With HSE06, we obtain for B on Si's site next to interstitial H in HfSiO4 in I41/amd (remark: shallow levels aren't counted) a maximum stable charge of 1 e and a min. stable charge state of -2 e. With r²SCAN, we obtain for the TaIr/diamond(111) contact an interface energy E_int of 3.65 J m-2. With r2SCAN+rVV10, we obtain for Fddd TiSi2(111) on Pm-3m NdZn(110) a separation work of 2.41 J m-2, a shortest nearest-neighbor distance across the interface of 2.44 Å and a contact potential difference Φ(TiSi₂) − Φ(NdZn) of 1.17 eV. With r2SCAN+rVV10, we obtain for SbP in C2 a calculated electronic band gap of 0.00 eV.